Simulation summary

[hybrid DFT (HSE06)] Co3MnB2 (space group Fmm2): volume of the unit cell = 220.2 Å³, number of atoms in the cell = 24
[r²SCAN+rVV10] Ho2CaTe2Se2 (space group P2/m): volume of the unit cell = 216.1 Å³, number of formula units Z = 1
[DFT (LDA)] AlBAs2 (space group R3m): volume of the unit cell (hexagonal axes) = 212.6 Å³, number of formula units Z = 3
[DFT (r2SCAN)] Ag2AuPt (space group C2/m): volume of the unit cell = 133.3 Å³, number of formula units Z = 2
[MACE-MPA-0 (machine-learned potential)] SnSi3Ge4 (space group Amm2): volume of the unit cell (16 atoms) = 373.6 Å³
[HSE06+D3] Ba4B11O20F (space group Cmc21): volume of the unit cell = 1706 Å³, number of atoms in the cell = 144
[optPBE-vdW] Ni2CoFe3 (space group Pmmm): volume of the unit cell = 68.28 Å³, number of formula units Z = 1, volume per atom = 11.38 Å³
[DFT (PBEsol)] Mg4HgS4Te (space group Cm): volume of the unit cell = 494.1 Å³, number of formula units Z = 2
[DFT (PBEsol)] InCuAu2Co (space group P3m1): volume of the unit cell = 85.04 Å³, number of formula units Z = 1
[DFT (r2SCAN)] Sr2CuO2ClI (space group I4mm): volume of the unit cell (14 atoms) = 291.1 Å³
[DFT (r2SCAN)] Pt3Cu2 (space group R-3m): volume of the unit cell (hexagonal axes, 15 atoms) = 209.7 Å³, volume per atom = 13.98 Å³
[DFT (PBEsol)] Al2InGaO6 (space group P-6m2): volume of the unit cell (10 atoms) = 110.9 Å³